r²SCAN run on CuRbO₂ (110) [Cmcm], top layer Rb, then 2 O finished: occupied surface-state energy relative to the VBM = 0.12 eV, isotropic part of the surface stress tensor (positive for tension) = 0.1 N/m
r²SCAN run on MgHfB₄ [P6/mmm], 1 + 1 superlattice finished: density of electronic states g(E) within roughly 0.4 eV on either side of the Fermi level = 0.126 states/eV per atom, ħω_p (directional average) = 4.871 eV, ħω_p,ab = 4.574 eV, c-axis Drude plasma frequency = 5.417 eV, product of resistivity and electron mean free path, averaged over directions = 18.82 10⁻¹⁶ Ω m², in-plane ρ0 × λ (⊥ c) = 21.20 10⁻¹⁶ Ω m²